At the r2SCAN+U and HSE06 level, SrCa3Mn2O8 (P4mm) shows an electronic permittivity of 4.95, an ionic permittivity of 18.4, a refractive index of 2.22, a birefringence of 0.046, a reflectance below the gap of 0.144 and an electronic polarisability of 22.5 Å³ per formula unit.
According to r2SCANh, ordered In0.25Ga1.75O3 (P-1) has an electronic permittivity of 3.64, a lowest optical vibration at Γ of 92 cm⁻¹ and a highest vibration at Γ, with the longitudinal shift of 802 cm⁻¹.
At the HSE level, NaZn(SO4)F (C2/c) shows an electronic permittivity of 2.45, a refractive index of 1.56, a birefringence of 0.031, a reflectance below the gap of 0.048 and an electronic polarisability of 7.18 Å³ per formula unit.
According to HSE, Ca3MnO4 (C2/m) has an electronic permittivity of 3.59, a refractive index of 1.90, a birefringence of 0.011, a reflectance below the gap of 0.096 and an electronic polarisability of 11.5 Å³ per formula unit.
According to r²SCAN, Al2CTe (I-42d) has an electronic permittivity of 8.37, an ionic permittivity of 4.38, a refractive index of 2.89, a birefringence of 0.139, a reflectance below the gap of 0.237 and an electronic polarisability of 12.7 Å³ per formula unit.
According to r2SCAN and r2SCAN+rVV10, TlAgTe (Pnma) has an electronic permittivity of 15.3, an ionic permittivity of 22.7, a refractive index of 3.91, a birefringence of 0.328, a reflectance below the gap of 0.351 and an electronic polarisability of 16.4 Å³ per formula unit.
According to HSE, Ni(H2PO4)2·2H2O (P21/c) has an electronic permittivity of 2.50, a refractive index of 1.58, a birefringence of 0.063, a reflectance below the gap of 0.051 and an electronic polarisability of 14.4 Å³ per formula unit.
According to r²SCAN, BaAlTaO5 (C2/c) has an electronic permittivity of 3.79, an ionic permittivity of 15.3, a refractive index of 1.95, a birefringence of 0.063, a reflectance below the gap of 0.103 and an electronic polarisability of 13.0 Å³ per formula unit.
According to r²SCAN, NZP-type RbHf2(PO4)3 has an electronic permittivity of 2.80, an ionic permittivity of 6.01, a refractive index of 1.67, a birefringence of 0.029, a reflectance below the gap of 0.064 and an electronic polarisability of 23.7 Å³ per formula unit.
According to HSE, BaSm2PdO5 (P4/mbm) has an electronic permittivity of 4.72, a refractive index of 2.17, a birefringence of 0.090, a reflectance below the gap of 0.137 and an electronic polarisability of 17.3 Å³ per formula unit.
According to HSEsol, AlN has an electronic permittivity of 4.15. When it is measured, the electronic permittivity is 4.6.
At the r²SCAN level, half-Heusler ZrNiGe (F-43m) shows an electronic permittivity of 18.4, an ionic permittivity of 4.93, a refractive index of 4.29, a birefringence of 0.000, a reflectance below the gap of 0.387 and an electronic polarisability of 10.2 Å³ per formula unit.
At the r2SCAN+U level, Cs3NiF7 (P4/mbm) shows an electronic permittivity of 2.53, an ionic permittivity of 4.74, a refractive index of 1.59, a birefringence of 0.017, a reflectance below the gap of 0.052 and an electronic polarisability of 17.1 Å³ per formula unit.
According to HSE, CaMnSnO4 (Imma) has an electronic permittivity of 3.47, a refractive index of 1.86, a birefringence of 0.074, a reflectance below the gap of 0.091 and an electronic polarisability of 10.3 Å³ per formula unit.
At the r2SCAN and HSE06 level, AgSn(SO4)2 (R-3) (remark: has imaginary modes) shows an electronic permittivity of 3.46, a refractive index of 1.86, a birefringence of 0.002, a reflectance below the gap of 0.090, an electronic polarisability of 16.3 Å³ per formula unit and a highest polar longitudinal frequency of 1262 cm-1.
At the HSE level, Ca2InRuO6 (C2/m) shows an electronic permittivity of 5.06, a refractive index of 2.25, a birefringence of 0.044, a reflectance below the gap of 0.148 and an electronic polarisability of 16.9 Å³ per formula unit.
At the HSE level, Ga2Cr4O9 (P-3c1) shows an electronic permittivity of 4.74, a refractive index of 2.18, a birefringence of 0.007, a reflectance below the gap of 0.137 and an electronic polarisability of 19.3 Å³ per formula unit.
At the HSE level, BaZnMnTe3 (Cmcm) shows an electronic permittivity of 7.64, a refractive index of 2.76, a birefringence of 0.172, a reflectance below the gap of 0.220 and an electronic polarisability of 29.5 Å³ per formula unit.
At the r2SCAN+U and HSE06 level, Hf2MoO6 (P-1) shows an electronic permittivity of 5.36, an ionic permittivity of 14.7, a refractive index of 2.32, a birefringence of 0.352, a reflectance below the gap of 0.157 and an electronic polarisability of 14.2 Å³ per formula unit.
According to r²SCAN, TmCuS2 (Pnma) has an electronic permittivity of 7.08, an ionic permittivity of 7.17, a refractive index of 2.66, a birefringence of 0.174, a reflectance below the gap of 0.206 and an electronic polarisability of 12.8 Å³ per formula unit.
At the r2SCAN+U and HSE06 level, CdV2(P2O7)2 (P-1) shows an electronic permittivity of 3.05, an ionic permittivity of 6.94, a refractive index of 1.75, a birefringence of 0.090, a reflectance below the gap of 0.074 and an electronic polarisability of 24.2 Å³ per formula unit.
According to HSE, YCuSeS (P3m1) has an electronic permittivity of 7.04, a refractive index of 2.65, a birefringence of 0.080, a reflectance below the gap of 0.205 and an electronic polarisability of 13.9 Å³ per formula unit.
According to HSE, calcite LuBO3 (R-3c) has an electronic permittivity of 3.10, a lowest optical vibration at Γ of 109 cm⁻¹ and a highest vibration at Γ, with the longitudinal shift of 1399 cm⁻¹.
At the r²SCAN level, K3NaTh2O6 (C2/c) shows an electronic permittivity of 3.19, an ionic permittivity of 9.50, a refractive index of 1.79, a birefringence of 0.118, a reflectance below the gap of 0.080 and an electronic polarisability of 21.5 Å³ per formula unit.
According to r2SCAN and r2SCAN+rVV10, Ag3InAl2Se6 (I-4) has an electronic permittivity of 6.67, an ionic permittivity of 2.50, a refractive index of 2.58, a birefringence of 0.039, a reflectance below the gap of 0.195 and an electronic polarisability of 47.5 Å³ per formula unit.
According to HSE, Ag2O3 (Fdd2) has an electronic permittivity of 8.76, a refractive index of 2.96, a birefringence of 0.830, a reflectance below the gap of 0.245 and an electronic polarisability of 10.8 Å³ per formula unit.
According to r2SCAN and r2SCAN+rVV10, Ba3SrS4 (Cmmm) has an electronic permittivity of 4.40, an ionic permittivity of 7.93, a refractive index of 2.10, a birefringence of 0.001, a reflectance below the gap of 0.126 and an electronic polarisability of 31.7 Å³ per formula unit.
At the HSE level, cubic Sr2MgWO6 shows an electronic permittivity of 3.87, a refractive index of 1.97, a birefringence of 0.000, a reflectance below the gap of 0.106 and an electronic polarisability of 14.5 Å³ per formula unit.
According to r²SCAN, Ba9La2Ti12O36 (Cm) has an electronic permittivity of 5.44, a lowest optical vibration at Γ of 46 cm⁻¹, a highest vibration at Γ, with the longitudinal shift of 806 cm⁻¹ and a mean frequency of the polar vibrations of 78 cm⁻¹.
According to HSE, Bi2CuFeO6 (R3) has an electronic permittivity of 9.28, a refractive index of 3.05, a birefringence of 0.122, a reflectance below the gap of 0.256 and an electronic polarisability of 21.2 Å³ per formula unit.
At the r²SCAN level, SiP2O7 (P63/m) shows an electronic permittivity of 2.51, an ionic permittivity of 3.27, a refractive index of 1.58, a birefringence of 0.001, a reflectance below the gap of 0.051 and an electronic polarisability of 9.26 Å³ per formula unit.
At the HSE level, Lu3TaO7 (Cmcm) shows an electronic permittivity of 4.14, a refractive index of 2.04, a birefringence of 0.010, a reflectance below the gap of 0.116 and an electronic polarisability of 16.8 Å³ per formula unit.